When Ca$_{3}$NiPd$_{6}$Pt$_{2}$ (space group No. 166) is calculated with r2SCAN, the magnitude of the Ni spin magnetic moment with spin-orbit coupling is 0.85 μB.
We ran r2SCAN+U+rVV10 on MnCl2·H2O (space group Pnma) and found that its electron effective mass along b is 0.78 mₑ and its effective mass of electrons along the crystallographic a axis is 20 mₑ.